1. ordered Nb0.5Ta0.5Mo (space group #225): GGA-PBEsol ρ(300 K) 4.2 micro-ohm cm
2. HfZr2C (space group #194): GGA-PBEsol ρ(300 K) 27.2 micro-ohm cm
3. L12 Ir3Zr (space group #221), -1.5% equibiaxial strain in (001): GGA-PBEsol ρ(300 K) 8.8 micro-ohm cm
4. rock salt TiC: GGA-PBEsol ρ(300 K) 12.5 micro-ohm cm; vs experiment: resistivity 50 μΩ cm (293 K)
5. HgHf2 (space group #139): GGA-PBEsol ρ(300 K) 54.2 micro-ohm cm
6. NbMo (space group Pm-3m), 1 + 1 superlattice: r2SCAN meta-GGA ρ(300 K) 4.5 micro-ohm cm
7. PtTeSe (space group #156): GGA-PBEsol ρ(300 K) 22.4 micro-ohm cm
8. VW2N3 (space group #187), in the unit cell of Nb2VN3: r2SCAN meta-GGA (remark: doubtful) ρ(300 K) 27.9 micro-ohm cm
9. GaCuTi2 (space group #123): GGA-PBEsol ρ(300 K) 26.0 micro-ohm cm
10. YB6 (space group Pm-3m), at 7.5 GPa: GGA-PBEsol ρ(300 K) 37.1 micro-ohm cm; vs experiment: YB6 (cubic, Pm-3m) at ambient pressure: resistivity 40 μΩ cm
11. Cu2AgTi (space group #119): GGA-PBEsol ρ(300 K) 33.5 micro-ohm cm
12. PdBaP (space group #187): r2SCAN meta-GGA ρ(300 K) 29.6 micro-ohm cm